DFT results

HSE06 run on aluminum nitride (AlN), beryllium–vacancy complex (BeAl–VAl) (remark: Be_Al–v_Al(+1) can rearrange into a lower defect; the host may rearrange around Be_Al–v_Al(+1); Be_Al–v_Al can rearrange into a lower defect) finished: total magnetic moment in charge state +1 = 1 μ_B
HSE06 run on diamond-cubic Ge (space group Fd-3m), Bi on Ge's site next to interstitial O (remark: the host may rearrange around Bi_Ge–O_i(-1)) finished: total magnetic moment in charge state -1 = 0 μ_B
HSE06 run on HfZrO4 (space group Pc), Si on Hf's site next to a vacancy of Zr, an ordered alloy (remark: Si_Hf–v_Zr(-4) may not be converged; Si_Hf–v_Zr can rearrange into a lower defect) finished: total magnetic moment in charge state -4 = 0 μ_B
HSE06 run on monoclinic hafnium oxide, nitrogen–tin complex (NO–SnHf) (remark: the host may rearrange around N_O–Sn_Hf(+5)) finished: total magnetic moment in charge state +5 = 0 μ_B
HSE06 run on sapphire (alumina), carbon–germanium complex (CAl–GeAl) finished: total magnetic moment in charge state +2 = 0 μ_B, total magnetic moment in charge state +1 = 1 μ_B, total magnetic moment in charge state 0 = 0 μ_B
HSE06 run on β-gallium oxide, carbon–lithium complex (C(O)–Li(i)) (remark: the host may rearrange around C_O–Li_i(+4)) finished: total magnetic moment in charge state +4 = 1 μ_B
HSE06 run on silicon (Si), tin–tin complex (SnSi–SnSi) finished: total magnetic moment in charge state 0 = 0 μ_B
HSE06 run on cadmium telluride (CdTe), cadmium divacancy (VCd–VCd) (remark: v_Cd–v_Cd(0) can rearrange into a lower defect; the host may rearrange around v_Cd–v_Cd(0); v_Cd–v_Cd can rearrange into a lower defect) finished: total magnetic moment in charge state 0 = 0 μ_B
HSE06 run on zinc oxide (ZnO), magnesium–sodium complex (MgZn–NaZn) (remark: a level of Mg_Zn–Na_Zn(0) may be missing) finished: total magnetic moment in charge state 0 = 1 μ_B
HSE06 run on 4H-silicon carbide (space group P63mc), boron–gallium complex (BC–GaSi) finished: total magnetic moment in charge state 0 = 0 μ_B, total magnetic moment in charge state -1 = 1 μ_B, total magnetic moment in charge state -2 = 0 μ_B
HSE06 run on zinc selenide (ZnSe), aluminum–indium complex (AlZn–InZn) finished: total magnetic moment in charge state +2 = 0 μ_B, total magnetic moment in charge state 0 = 0 μ_B
HSE06 run on zinc telluride (ZnTe), phosphorus–vacancy complex (PTe–VZn) (remark: P_Te–v_Zn can rearrange into a lower defect) finished: total magnetic moment in charge state -1 = 0 μ_B, total magnetic moment in charge state -2 = 1 μ_B, total magnetic moment in charge state -3 = 0 μ_B
HSE06 run on indium phosphide (InP), tin–tin complex (SnIn–SnIn) finished: total magnetic moment in charge state +2 = 0 μ_B
HSE06 run on IGZO (InGaZnO4) (space group P2/m), nitrogen–zinc complex (NO–ZnGa), ordered alloy (remark: N_O–Zn_Ga(+3) may not be converged) finished: total magnetic moment in charge state +3 = 1 μ_B
HSE06 run on zirconium silicate (ZrSiO4) (space group I41/amd), nitrogen–nitrogen complex (NO–NO) (remark: the host may rearrange around N_O–N_O(+3)) finished: total magnetic moment in charge state +3 = 1 μ_B
HSE06 run on tetragonal germanium dioxide, vacancy–hydrogen complex (V(O)–H(i)) finished: total magnetic moment in charge state +3 = 0 μ_B